Compound & Symmetry & Theory & Calculated least direct gap [eV] \\
\hline
HfSnP2O8 & P1 & GGA-PBE & 4.38 \\
TiFe2CuO6 & P1 & r2SCAN+U & 1.11 \\
Ir5Ta4P5 & I-4 & HSE & 1.66 \\
TlF & Fm-3m & r²SCAN & 2.38 \\